DFT results

Q: What does r²SCAN+rVV10 give for CsTh2Se6 (Immm)?
A: The unit cell volume (Z = 2) is 551.0 Å³.

Task: estimate the rev-vdW-DF2 result for WReTe4 (P-6m2).
Answer: unit cell volume 153.9 Å³, number of formula units Z 1 and volume per atom 25.65 Å³